Simulation summary

Task: estimate the r²SCAN+SOC result for negative charge carriers (e⁻) in Li₃OBr antiperovskite.
Answer: thermopower at 300 K for a doping level of 1e+18 cm⁻³ -499 uV/K, thermopower at 300 K for a doping level of 1e+19 cm⁻³ -303 uV/K, thermopower at 300 K for a doping level of 1e+20 cm⁻³ -128 uV/K and thermopower at 300 K for a doping level of 1e+21 cm⁻³ -38 uV/K

Q: What does GGA-PBEsol give for CdHgZn₂Te₄ (P-4m2)?
A: The bulk modulus B is 46 GPa.

Q: What does r²SCAN give for RaSi₂O₅ (C2/c)?
A: The total magnetic moment per atom is 0.00 μB per atom.

Task: estimate the DD-RSH-CAM result for a substitutional Se impurity at the As site (Se_As) in Ca₅Ga₂As₆ (Pbam) (site 4h at 0.16 0.1 0.5) (remark: further charges may be stable).
Answer: (1+/1-) defect level above the top of the valence band 0.66 eV and (1+/1-) defect level below the bottom of the conduction band 0.09 eV

Q: What does r²SCAN give for the (111) surface of Ba2ZnTeO6 (Fm-3m) (ending in half a plane of Zn over BaO3)?
A: The perpendicular relaxation of the outermost zinc atoms away from the slab's central plane is -0.72 Å.

Q: What does r²SCAN give for Hf₃Pb₂N₂ (P6₃/mmc)?
A: The total magnetic moment per atom is 0.00 μB per atom.

Q: What does r²SCAN give for Mg2Ga2Sn (P4/mbm)?
A: The bandwidth of hyperbolic dispersion is 0.00 eV and the average interband ε₂ between 800 and 2500 nm is 75.

Task: estimate the r²SCAN+U shifted to the HSE06 gap result for Cu₃FeO₆ (Cmmm).
Answer: calculated absorption onset relative to the band gap 0.12 eV, direct absorption onset at α = 10 μm⁻¹ 2.18 eV, direct contribution to the absorption coefficient at 589 nm 3.9 per μm and theoretical maximum power conversion efficiency of a 0.5 μm thick solar cell from direct absorption 22.4 %

Q: What does r²SCAN+rVV10 with HSE06 band edges give for Pm-3m NiAl(110) on P-3m1 Ge2Sb2Te5(0001) (remark: this method failed a lab check: a barrier's change between two metals on one substrate)?
A: The n-type barrier height is 0.03 eV and the p-type barrier height is 0.31 eV.

Q: What does r²SCAN+rVV10 give for MgNb₂O₆(100) deposited on LaYO₃(110)?
A: The work of separation W_sep is 1.56 J/m2, the closest atomic contact across the interface is 1.93 Å and the interfacial dipole shift is 0.94 eV.

Task: estimate the r²SCAN result for Ba₄Ir (Fdd2).
Answer: bulk resistivity times mean free path along the axis where the product is largest 61.2 ×10⁻¹⁶ Ω m² and charge-current spin polarization Pj 1 %

Q: What does r²SCAN+rVV10 give for CuScTe₂ (C2/m) (at 300 K)?
A: The median mean free path of heat-carrying phonons is 34 nm, the thermal-conductivity-weighted median phonon group velocity is 1.9 km s⁻¹ and the median phonon lifetime (heat-carrying modes) is 15 ps.

Q: What does r²SCAN give for BaSr₆Zn₂ (C2/m)?
A: The energy of cohesion is 1.79 eV per atom and the theoretical density is 3.27 g/cm^3.

Q: What does r²SCAN give for Ba₂Sr₄Ca₅ (C2/m)?
A: The bulk modulus B is 12 GPa.

Task: estimate the mBEEF result for Ca₂Sc₂O₅ (P4/mmm).
Answer: calculated bandgap 2.94 eV

Q: What does r²SCAN give for tau-MnAl (P4/mmm)?
A: The rms displacement of Mn along c at 298 K is 0.074 Å, the root-mean-square displacement of manganese perpendicular to the c axis at 298 K is 0.068 Å, the rms displacement of Al along c at 298 K is 0.078 Å and the root-mean-square displacement of aluminum perpendicular to the c axis at 298 K is 0.070 Å.

Task: estimate the r²SCAN result for Y2Cu3Al5 (Ibam).
Answer: ε″ (interband, 0.5 eV) 80, ε″ (interband, 0.75 eV) 39, ε″ (interband, 1 eV) 28, ε″ (interband, 1.25 eV) 20, ε″ (interband, 1.5 eV) 14 and ε″ (interband, 2 eV) 14

Task: estimate the r²SCAN result for BaSc₄Si₅O₁₇ (P2₁/m).
Answer: me* 5.30 mₑ

Q: What does r²SCAN+rVV10 shifted to the HSE06 gap give for C₁₁H₁₃NO₂ (C2)?
A: The index of refraction at 589 nm along a principal axis tilted 25° from a is 1.62, the real part of the refractive index for E ∥ b at 589 nm is 1.83 and the index of refraction at 589 nm for light polarized 55° from the c-axis is 1.90.

Q: What does r²SCAN give for Mg₂ZnWN₄ (I-42m)?
A: The effective hole mass parallel to the ab plane is 1.2 mₑ and the hole effective mass along the c axis is 2.4 mₑ.

Q: What does HSE06 give for BaCuSb (P6₃/mmc) (+1.5% biaxial strain in the (10-10) plane, other dimensions held) (remark: doubtful: the gap is so narrow that the bands may be crossed or inverted)?
A: The calculated bandgap is 0.14 eV.

Q: What does r²SCAN+rVV10 give for rock-salt CoO (Fm-3m)?
A: The maximum local magnetic moment is 2.50 Bohr magnetons and the net magnetization is 0.00 T.
As measured, it has an ordered moment of 3.8 μB (rock salt, for Co).

Task: estimate the r²SCAN result for the (1 1 1) surface of Na₅VO₅ (Pbcm) (outermost layer half a plane of Na₄O₂, subsurface 2 Na, from the bulk band edges).
Answer: VBM depth below vacuum 3.41 eV

Task: estimate the DD-r²SCANH result for thiourea (CH₄N₂S) phase VI.
Answer: calculated lowest direct band-gap energy E_dir 6.154 eV

Q: What does r²SCAN give for SrAu₃Ge (P4/nmm)?
A: The maximum phonon energy is 28 meV.

Q: What does r²SCAN give for Cs₂TiGe₃O₉ (P6₃/m) (at 600 K)?
A: The frequency ω at which the normalized cumulative κL reaches 50% is 45 cm^-1 and the frequency ω at which the normalized cumulative κL reaches 90% is 289 cm^-1.

Task: estimate the r²SCAN+rVV10 result for Pu₄C₂Br₅ (C2/m).
Answer: average volume per atom 24.8 A^3/atom

Q: What does r²SCAN give for SrIn₂ (P6₃/mmc) (remark: without LO-TO splitting)?
A: The maximum zone-center phonon frequency (no LO-TO splitting) is 151 cm^-1.

Q: What does r²SCAN give for Ag6Au5Zn (C2/m)?
A: The volume-specific absorption cross-section σ_abs/V of a small sphere in H₂O (400–700 nm) is 40 μm²/μm³ and the volume-specific absorption cross-section σ_abs/V of a small sphere in H₂O (700–1350 nm) is 0.84 μm²/μm³.

Q: What does r²SCAN+U and HSE06 give for MnSe₃O₉ (Cc)?
A: The highest infrared-active longitudinal optical mode frequency is 997 cm^-1.

Task: estimate the r²SCAN+rVV10 with HSE06 band edges result for the BaO(100)/Sr₂ZnN₂(001) interface, fit 2.
Answer: valence-band offset (film minus the substrate) -1.85 eV and conduction-band offset (film minus the substrate) -0.249 eV

Q: What does r²SCAN give for KFeTiSe₃ (P2₁/m)?
A: The Fe local moment is 3.20 Bohr magnetons and the Ti local moment is -0.59 Bohr magnetons.